First-principles data

formula & space group & functional & result \\
\hline
Ni2MnIn & Fm-3m & r2SCAN+D4 & conventional cell volume (Z = 4) 217.1 Å³ \\
Rb3ScF6 & Fm-3m & HSE06 & cell volume V (40 atoms) 811.1 Å³ \\
TaPtCu$_4$ & F-43m & TM & unit-cell volume (Z = 4) 303.8 Å³ \\
Al$_{16}$Hf$_6$GeSiO$_{40}$ & Pmm2 & r2SCAN0 & cell volume 673.9 Å³; number of atoms in the cell 64 \\